Compound, Symmetry, Functional, Result
Sc12HfIn3, P4/mmm, DFT-r2SCAN, ρ × λ (worst axis) 54.4 ×10⁻¹⁶ Ω m²; spin polarization P of the electric current 28 %
GaCuLaGe2, #119, DFT-r2SCAN, ρ × λ (worst axis) 18.3 ×10⁻¹⁶ Ω m²
LaPtAgAl2, P4/nmm, DFT-r2SCAN, ρ × λ (worst axis) 33.7 ×10⁻¹⁶ Ω m²
ZnCo3Ti4, #47, DFT-r2SCAN, ρ × λ (worst axis) 23.9 ×10⁻¹⁶ Ω m²; spin polarization P of the electric current 47 %
Sn3Fe2Ti3, #189, DFT-r2SCAN, ρ × λ (worst axis) 54.6 ×10⁻¹⁶ Ω m²
Rh2PdMgO6, #65, DFT-r2SCAN, ρ × λ (worst axis) 57.0 ×10⁻¹⁶ Ω m²; spin polarization P of the electric current -14 %
Ba2Mg4AgGe3, P-4m2, DFT-r2SCAN, ρ × λ (worst axis) 160 ×10⁻¹⁶ Ω m²
Pt3IrLa6, #14, DFT-r2SCAN, ρ × λ (worst axis) 39.2 ×10⁻¹⁶ Ω m²
Ba2Zn3In2, C2/m, DFT-r2SCAN, ρ × λ (worst axis) 45.8 ×10⁻¹⁶ Ω m²
Al3Au8La3, #12, DFT-r2SCAN, ρ × λ (worst axis) 32.1 ×10⁻¹⁶ Ω m²
Rh3Ca4C5, #12, DFT-r2SCAN, ρ × λ (worst axis) 843 ×10⁻¹⁶ Ω m²
Ru5Hf2B2Sb, #127, DFT-r2SCAN, ρ × λ (worst axis) 62.5 ×10⁻¹⁶ Ω m²
RhNiGe, #62, DFT-r2SCAN, ρ × λ (worst axis) 20.1 ×10⁻¹⁶ Ω m²
Mn6ZrGe6, #191, DFT-r2SCAN, ρ × λ (worst axis) 65.2 ×10⁻¹⁶ Ω m²
Zr2Tc, Cmcm, DFT-r2SCAN, ρ × λ (worst axis) 21.2 ×10⁻¹⁶ Ω m²
Zr3Cu4Sn4, Immm, DFT-r2SCAN, ρ × λ (worst axis) 25.0 ×10⁻¹⁶ Ω m²